Computed values

Task: estimate the r2SCAN+rVV10 result for I-Cu₂WSe₄.
Answer: theoretical Eg^dir (with SOC) 1.56 eV

Experiment gives BaCuTeF (P4/nmm) a band gap of 2.3 eV (298 K, bulk sample).
Task: estimate the r2SCAN result for tetragonal BaCuTeF (P4/nmm).
Answer: theoretical Eg^dir (with SOC) 1.07 eV

Task: estimate the r2SCAN+rVV10 result for Tl2PdICl3 (Amm2).
Answer: theoretical Eg^dir (with SOC) 0.99 eV

Q: What does r2SCAN+rVV10 give for TiS2I2 (C2/m)?
A: The theoretical Eg^dir (with SOC) is 0.77 eV.

Task: estimate the r2SCAN+rVV10 result for triclinic C₁₁H₁₄Cl₂N₂Sn (P1̄).
Answer: theoretical Eg^dir (with SOC) 2.96 eV

Q: What does r2SCAN+rVV10 give for monoclinic GaHTe (Cm)?
A: The theoretical Eg^dir (with SOC) is 1.82 eV.

Q: What does r2SCAN+rVV10 give for monoclinic KSr₂SbBr₈ (P2/m)?
A: The theoretical Eg^dir (with SOC) is 2.68 eV.

Q: What does r2SCAN+rVV10 give for monoclinic KCaI₂Br (P2₁/m)?
A: The theoretical Eg^dir (with SOC) is 3.95 eV.

Q: What does r2SCAN give for triclinic Ba₃SrSb₂O₉ (P1̄)?
A: The theoretical Eg^dir (with SOC) is 4.24 eV.

Task: estimate the r2SCAN+rVV10 result for orthorhombic BaYCuTeS₂ (Cmcm).
Answer: theoretical Eg^dir (with SOC) 0.91 eV

Q: What does r2SCAN+rVV10 give for tetragonal CsTl₂Br₂Cl (I4/mmm)?
A: The theoretical Eg^dir (with SOC) is 2.77 eV.

Task: estimate the r2SCAN+rVV10 result for NaBiMgCl6 (P-31c).
Answer: theoretical Eg^dir (with SOC) 3.40 eV